γ-tungsten oxide (W18O49) by MS2 => spin moment at the W site 0.00 μB